Task: estimate the r2SCAN+rVV10 result for AgHg₂O₂(NO₃) in No. 62.
Answer: conventional cell volume 504.4 Å³ and number of formula units Z 4

Q: What does DFT-PBEsol give for NbVIr₆ in No. 225?
A: The cell volume is 453.7 Å³ and the number of atoms in the cell is 32.

Task: estimate the r2SCAN+U result for CoMn₂O₅ in No. 9.
Answer: unit cell volume 310.4 Å³ and number of formula units Z 4

Task: estimate the DFT (r2SCAN) result for Co₂RhSi in No. 63.
Answer: cell volume V 189.1 Å³ and number of formula units Z 4